Simulation summary

* rhombohedral perovskite BiAlO3: GGA-PBE cell volume (hexagonal axes) 343.5 Å³, number of atoms in the cell 30
* Na2SrO2 (space group P-3m1): GGA-PBEsol unit cell volume (Z = 1) 74.84 Å³
* VCuAl (space group I4mm): WC volume of the unit cell 77.52 Å³, number of atoms in the cell 6, volume per atom 12.92 Å³
* WCrO4 (space group P-421m): PET-OMat-S (machine-learned potential) (remark: doubtful: it relaxed to a cell whose proportions differ from the given one's by over 8%) cell volume V 135.4 Å³, number of formula units Z 2
* CaFe4As2 (space group P42/mnm): r²SCAN unit cell volume (Z = 2) 218.5 Å³
* TaWNiCu (space group Pmmm): PET-OMat-S (machine-learned potential) conventional cell volume 56.69 Å³, number of atoms in the cell 4
* VMo5ZrN7 (space group R3m): r²SCAN (remark: doubtful) volume of the conventional unit cell (hexagonal axes, Z = 3) 436.6 Å³
* Ba5ZnI4 (space group I4/m): r2SCAN+rVV10 conventional cell volume 840.6 Å³, number of formula units Z 2
* C5H4O2N4 (space group P-1): r2SCAN+rVV10 unit cell volume 624.6 Å³, number of formula units Z 4
* InAl2P3 (space group I-4m2): PET-OMat-S (machine-learned potential) unit cell volume 270.6 Å³, number of atoms in the cell 12
* Pb2Cd2SnTe5 (space group R3m): r²SCAN volume of the conventional unit cell (hexagonal axes) 945.9 Å³, number of formula units Z 3, volume per atom 31.53 Å³
* TiTa2W4 (space group C2/m): EAM (force field) cell volume 231.9 Å³, number of atoms in the cell 14, volume per atom 16.56 Å³